First-principles data

When HfCu2 in P6/mmm (+2.25% (0001) biaxial strain) is calculated with PBEsol, the lowest zone-center optical phonon frequency (negative if imaginary) is 114.3 cm-1. We ran r²SCAN shifted to the HSE06 gap on K3Ta(O2)4 in I-42m and found that its direct absorption onset at α = 1 μm⁻¹ is 5.79 eV, its computed E_onset − E_g is 0.33 eV, its direct absorption onset at α = 10 μm⁻¹ is 6.00 eV, its optical absorption coefficient for vertical transitions at a wavelength of 589 nm is 0.00 per μm and its ideal PCE at 0.5 μm absorber thickness (direct transitions only) is 0.0 %. When ZrTaNb6 in Amm2 is calculated with r2SCAN, the heat of formation is 0.05 eV/atom. When Ga2HfBr4Cl2 in C2/m is calculated with r2SCAN, the r2SCAN gap without SOC is 2.97 eV. When Mg(BF4)F in C2/c is calculated with r2SCAN, the electron effective mass m* along a direction tilted 7° from the reciprocal axis a* is 0.60 m_0, the b-axis electron effective mass is 0.62 m_0 and the electron m* at 7° relative to the c axis is 0.63 m_0. When MoSnS2Te2 in C2 is calculated with r2SCAN, the harmonic mean of the directional hole effective masses is 0.358 m_0. When W substituting for Al in 413 MAX phase Ti4AlN3 (W doping level: 12.5%) is calculated with r2SCAN, the cell length a is 2.978 Å, the lattice parameter c is 23.45 Å, the average distance from the dopant site to its 12 nearest neighbors is 2.903 Å and the atomic volume change ΔΩ/Ω_0 is 0.022 %. We ran HSE06+BSE on KRbAg2O4 in Amm2 (pressure: 2.5 GPa) and found that its binding energy E_bind of the lowest momentum-direct exciton is 1.915 eV. When GaAl4Sb5 in Imm2 is calculated with Boltzmann equation in r²SCAN, the proportion of κ_L due to wave-like phonon tunnelling at 300 K (Boltzmann equation, r2SCAN) is 0.44 %, the anisotropy factor κ_lat(max)/κ_lat(min) at T = 300 K from the BTE with the r2SCAN meta-GGA is 1.31, the lattice thermal conductivity along the least conductive direction at 300 K (r2SCAN) is 33.2 W/m·K, the average relative linewidth ⟨Γ/ω⟩ at 300 K from the r2SCAN phonon Boltzmann equation is 0.30 % and the direction-averaged lattice contribution to the thermal conductivity at 300 K from Boltzmann transport theory at the r2SCAN level is 38.02 W/m·K. We ran r2SCAN on a film, in (100) orientation, of Au5Cu (~10 Å thick) and found that its work function φ is 4.95 eV. We ran r2SCAN on antiperovskite Pr3AlC and found that its imaginary dielectric function ε_2 (interband only) at 0.5 eV is 30, its imaginary dielectric function ε_2 (interband only) at 0.75 eV is 34, its imaginary dielectric function ε_2 (interband only) at 1 eV is 21, its imaginary dielectric function ε_2 (interband only) at 1.25 eV is 16, its imaginary dielectric function ε_2 (interband only) at 1.5 eV is 16 and its imaginary dielectric function ε_2 (interband only) at 2 eV is 21. When ScPd2Ag in P4/mmm is calculated with HISS, the lowest zone-center optical phonon frequency (negative if imaginary) is 127.8 cm-1. We ran r²SCAN+rVV10 shifted to the HSE06 gap on C15H21BrO in P21 and found that its refractive index n (λ → ∞) is 1.66, its high-frequency relative permittivity is 2.77, its index of refraction at 589 nm is 1.68, its static electronic birefringence is 0.048, its optical anisotropy Δn (589 nm) is 0.052 and its Abbe's number is 58. When TaNb3PN3 in Cm is calculated with r2SCAN, the computed VBM–CBM gap is 0.00 eV. We ran HSE06 on Li4AuBr5 in R3m and found that its computed lowest direct bandgap is 2.577 eV. We ran r2SCAN on SrB2O4 in Cc and found that its hole effective mass at 3° from the c axis is 3.5 m_0, its m* of holes at 3° from the normal to (100) is 17 m_0 and its effective mass of holes in the b direction is 31 m_0. When an atomically thin sheet of Ca2HgBr6 in C2/m (4-layer-thick film) is calculated with rVV10, the cleavage energy is 0.25 J m-2. When bromopyromorphite (Pb5(PO4)3Br) is calculated with r2SCAN, the effective mass of conduction electrons within the a–b plane is 0.67 m_0 and the electron effective mass along [001] is 0.56 m_0. We ran r2SCAN on Mg8Pd2Sn in C2/m and found that its zz component of the Sn electric-field-gradient tensor in its principal axis system is 7.49 ×10²¹ V/m² and its η_Q(Sn) is 0.05. When Y6C2O3N in C2/m is calculated with r2SCAN, the spectral extent of optical hyperbolicity is 0.00 eV and the mean ε2 over 800–2500 nm (interband only, no Drude term) is 0.39. We ran r2SCAN on MnPd2Cu in Fm-3m and found that its reflectivity (450 nm) is 47 %, its reflectivity (550 nm) is 55 %, its reflectivity (633 nm) is 62 % and its reflectivity (650 nm) is 63 %. We ran r²SCAN with HSE06 band edges on a Ca antisite on the Zr site in Ca2HfZrO6 in P2_1/c (remark: further charges may be stable) and found that its zero-phonon energy for electron capture at a centre of charge -1 is 4.49 eV, its structural relaxation energy after a defect of charge -1 captures an electron is 1.28 eV, its average vibrational quantum for electron capture by a centre of charge -1 is 51 meV, its lower bound to the Huang-Rhys S factor for electron capture at a centre in charge state -1 is 25.0, its classical activation energy for non-radiative electron capture by a centre of charge -1 is 2.02 eV and its PL peak position for radiative electron capture by the -1 charge state is 3.22 eV. We ran r²SCAN with HSE06's shift on a-Ge–Sb–Te–Se (20 at.% Ge, 24 at.% Sb, 26 at.% Te and 30 at.% Se) (remark: a learned potential made the glass) and found that its index of refraction at 1550 nm is 4.062. When a C14 TaFe2(11-20) slab is calculated with r2SCAN, the surface energy is 2.93 J m-2. When Ba4Ag2O in I4/mmm is calculated with r2SCAN, the ρλ product along the least favorable axis is 51.3 ×10⁻¹⁶ Ω m². When the H interstitial in GaO in P4_12_12 is calculated with HSE06, the E(+1/−1) - E_VBM is 2.91 eV and the E_CBM - E(+1/−1) is 1.96 eV. We ran r²SCAN+rVV10 on Ag2HgCl4 in I-42m and found that its m_h (∥ ab) is 2.4 m_0 and its effective hole mass along the crystallographic c axis is 1.9 m_0. We ran r2SCAN on TeOF2 in P2_1 (remark: signs depend on the cell's orientation) and found that its second-order NLO tensor element d22 is -1.37 pm/V, its second-order NLO tensor element d23 is -1.00 pm/V, its second-order NLO tensor element d14 is 0.84 pm/V and its second-order NLO tensor element d16 is -0.05 pm/V. We ran r2SCAN on Ta3Pd in Cmmm and found that its elastic tensor component C44 is 36.7 GPa, its elastic tensor component C55 is 106 GPa and its elastic tensor component C66 is 70.3 GPa. We ran r2SCAN on TiSnO4 in I-4m2 and found that its Ti-projected ⟨ω_ph⟩ is 302 cm-1, its Sn-projected ⟨ω_ph⟩ is 217 cm-1 and its O-projected ⟨ω_ph⟩ is 446 cm-1. We ran r2SCAN on BaMg2PtGa in I4mm and found that its spectral extent of optical hyperbolicity is 0.00 eV and its mean ε2 over 800–2500 nm (interband only, no Drude term) is 35. We ran r2SCAN on Y4FeIn in C2/c and found that its average Y Bader charge is 1.13 e, its average Fe Bader charge is -2.22 e and its average In Bader charge is -2.28 e.